Computed values

r2SCAN with spin-orbit coupling predicts that rhombohedral BiFeO3 [R3c] has a net canted moment per magnetic ion of 0.041 μ_B and a θ_cant of 0.50 °.